Q: What does r²SCAN give for NaClO2 (space group C2/c)?
A: The quadrupole coupling size (Cl) is 103 MHz, the highest NQR line (Cl) is 53.1 MHz, the field gradient Vzz (O) is 24.5 ×10²¹ V/m², the field gradient's asymmetry (O) is 0.41, the quadrupole coupling size (O) is 15.2 MHz and the highest NQR line (O) is 4.42 MHz.

Task: estimate the r²SCAN result for SnZnIrSr (space group #160).
Answer: quadrupole coupling size (Zn) 32.1 MHz, highest NQR line (Zn) 9.63 MHz, field gradient Vzz (Sn) 2.76 ×10²¹ V/m² and field gradient's asymmetry (Sn) 0.00